When Li2TlAsS4 (I-42m) is calculated with DFT (r2SCAN) (remark: doubtful: two programs disagree under PBEsol), the electron band mass is 0.99 mₑ.